Computed values

AuCuIn4 intermetallic [P4/mmm], +1% biaxial strain in (110), no Poisson relaxation by DFT-PBEsol => calculated E_gap 0.00 eV
yttrium rhodium hydride (YRhH6) [R-3m] by TASK => hole effective mass (harmonic mean over directions) 0.277 mₑ
Rh2HfGa intermetallic [Fm-3m] by DFT-r2SCAN => C_abs/V of a small sphere in water (400–700 nm) 10 μm²/μm³, C_abs/V of a small sphere in water (700–1350 nm) 5.9 μm²/μm³
La17BiSc6O36 [P1], (01-1) surface by DFT-r2SCAN => γ_surf 1.12 J m⁻²
B2 cobalt monosilicide by DFT-PBEsol => mean density of states in a window of roughly ±0.4 eV centred on EF 0.687 states/eV per atom, spin polarization P close to the Fermi level -36.13 %, maximum atom-resolved spin moment 0.494 μ_B
tin disulfide [R-3m] by r²SCAN+SOC => undoped thermopower S at 900 K with relaxation time inversely proportional to the DOS -917 uV/K
CeB4O8H2Cl [Cc] by DFT-HSE06 => calculated direct band gap 4.78 eV
Sr2NbWO6 [Fm-3m] by r²SCAN+U => distance to the convex hull 69 meV per atom, density 6.88 g/cm3
Fe5B2Si [I4/mcm] by SevenNet-l3i5 (machine-learned potential) => V/N 9.8 Å³ per atom
lithium uranium bromide (Li2UBr6) [C2/m] by r²SCAN+U => F_vib(50 K) 20 meV per atom, F_vib(100 K) 11 meV per atom, F_vib(200 K) -19 meV per atom, F_vib(298 K) -60 meV per atom, F_vib(600 K) -232 meV per atom, F_vib(1000 K) -519 meV per atom
CaIrZnGa intermetallic [C2/m] by DFT-r2SCAN => position of the reflectivity dip 510 nm, dip reflectivity R_dip 45 %
copper hafnium selenide (Cu2HfSe3) [C2/m], H_i defect by DFT-HSE06 => ε(-1/+1) − Ev 0.92 eV, Ec − ε(-1/+1) 0.35 eV
EuOs4B4 [P42/n] by DFT-r2SCAN => bandgap calculated with spin–orbit coupling (SOC) 0.00 eV
copper selenate [P-1] by r²SCAN+U => distance to the convex hull 28 meV per atom, density 4.16 g/cm3
Sn2K2Ge2O7 [P-3m1] by r²SCAN shifted to the HSE06 gap => RI at 589 nm (polarization ⊥ c) 2.02, c-axis refractive index at 589 nm 1.87
PrTeCl [P4/nmm], Se_Cl defect, Se doping level: 12.5% by DFT-HSE06 => calculated width of the largest electronic gap close to EF 0.906 eV, calculated E_gap (HOMO-LUMO) 0.000 eV
Zr4MnCu intermetallic [P4/mcc] by DFT-r2SCAN => heat of formation -0.05 eV atom⁻¹
cadmium mercury zinc selenide (Cd4HgZnSe6) [P3m1] by Stillinger-Weber (force field) => compression modulus 55 GPa
MoTeSe [R3m] by DFT-r2SCAN (remark: signs depend on the cell's orientation) => second harmonic generation (SHG) coefficient d33 31.2 pm/V, second harmonic generation (SHG) coefficient d22 12.6 pm/V, second harmonic generation (SHG) coefficient d31 -4.89 pm/V
titanium sulfide (Ti13S24) [P-1] by DFT-r2SCAN => nearest-neighbour bond length d(Ti–S) 2.36 Å
Mg2Co3CrS8 [R-3m] by DFT-r2SCAN => Néel temperature TN 35 K, magnetic ordering temperature in the mean-field approximation 52 K, Weiss temperature θW -67 K, magnon bandwidth 10 meV, maximum magnon propagation speed 8.8 km s⁻¹, lowest spin-wave speed c_min 3.5 km s⁻¹
tungsten oxide (W10O29) [P2/m] by DFT-PBEsol => net magnetic moment μ 0.00 μB per atom
RbCu2NiCl8 [P-3] by r²SCAN+U+rVV10 => Cu 3d PDOS at EF (states/eV/Cu atom) 0.40, Ni 3d PDOS at EF (states/eV/Ni atom) 0.21, Cl 3p PDOS at EF (states/eV/Cl atom) 0.58
BaSr3SiGe3 [Pmm2] by DFT-PBEsol => heat of formation -0.62 eV atom⁻¹
zinc selenide [F-43m], Br hopping between interstitial positions, zinc-blende, charge state -1 by DFT-r2SCAN => migration barrier in all three dimensions 0.32 eV
Ge3Se4Br4(100) slab [P-42m] by r²SCAN+rVV10 => γ_surf 0.09 J m⁻²
Ga3BNP3 [Amm2], V_N⁰ defect, 48-atom supercell, referenced to the pure elements by DFT-PBEsol => energy of formation 2.03 eV
Sr2ZnPdO5 [Cmc21], Nd on Pd's site by DD-RSH-CAM (remark: further charges may be stable; 4f levels left out) => acceptor ionization energy (-1/0) 0.81 eV, Ec − ε(-1/0) 2.14 eV
manganese disulfide [P-3m1] by RPA@PBEsol (remark: doubtful: it includes the strain energy of another functional's geometry) => heat of formation -0.74 eV atom⁻¹; vs experimental value: MnS2 (Pa-3): formation enthalpy -225.71 kJ/mol, or -0.77978 eV/atom (298 K)
chromium rhodium germanide (CrRh2Ge) [I4/mmm] by MACE-MPA-0 (machine-learned potential) => modulus of rigidity (Hill average) 78.28 GPa, polycrystalline Young's modulus (Hill) 208.6 GPa, highest phonon frequency at q = 0 for the cell used in the calculation 264.0 cm-1, polycrystalline Poisson's ratio ν (Hill average) 0.332, isotropic aggregate VP 5.604 km s⁻¹, S-wave velocity of the polycrystalline material 2.809 km s⁻¹
D023 InPd3, +2% uniaxial deformation along [001], cell otherwise fixed by r²SCAN+SOC => mean density of states in a window of roughly ±0.2 eV centred on EF 0.317 states/eV per atom, ΔE vs. the undeformed cell 3.793 meV per atom, uniaxial stress (tension positive) 3.722 GPa
β-beryllium oxide(100) slab, terminated by BeO over BeO, from the bulk band edges by DFT-HSE06 => valence band maximum below the vacuum level 8.26 eV